According to r2SCAN with spin–orbit coupling, holes in ZrPtSi (Pnma) (remark: The undoped crystal's own electrons and holes change the coefficient by 10 μV/K or more up to 10²¹ per cm³ at 300 K, up to 10²¹ at 600 K and up to 10²¹ at 900 K, and the second set's often at heavier doping and lower temperature too. Those values, of which some even have their sign reversed, hang on the overlap, and on giving electrons and holes the same relaxation time. HSE06 gives these bands no gap) has a S at carrier concentration 1e+18 cm⁻³ and T = 600 K of -12 μV/K, a S at carrier concentration 1e+19 cm⁻³ and T = 600 K of -11 μV/K, a S at carrier concentration 1e+20 cm⁻³ and T = 600 K of 0 μV/K and a S at carrier concentration 1e+21 cm⁻³ and T = 600 K of 59 μV/K.

At the HSE06 with spin–orbit coupling level, holes in AgAl₃As₂Se₂ (P4̄m2) shows a S at carrier concentration 1e+18 cm⁻³ and T = 600 K of 676 μV/K, a S at carrier concentration 1e+19 cm⁻³ and T = 600 K of 479 μV/K, a S at carrier concentration 1e+20 cm⁻³ and T = 600 K of 290 μV/K and a S at carrier concentration 1e+21 cm⁻³ and T = 600 K of 125 μV/K.

At the HSE06 with spin–orbit coupling level, holes in Ba2YGaS5 (P-1) shows a S at carrier concentration 1e+18 cm⁻³ and T = 600 K of 612 μV/K, a S at carrier concentration 1e+19 cm⁻³ and T = 600 K of 415 μV/K, a S at carrier concentration 1e+20 cm⁻³ and T = 600 K of 227 μV/K and a S at carrier concentration 1e+21 cm⁻³ and T = 600 K of 85 μV/K.

At the HSE06 with spin–orbit coupling level, holes in Sr₃Mo₂N₆ (Imm2) shows a S at carrier concentration 1e+18 cm⁻³ and T = 600 K of 718 μV/K, a S at carrier concentration 1e+19 cm⁻³ and T = 600 K of 519 μV/K, a S at carrier concentration 1e+20 cm⁻³ and T = 600 K of 322 μV/K and a S at carrier concentration 1e+21 cm⁻³ and T = 600 K of 132 μV/K.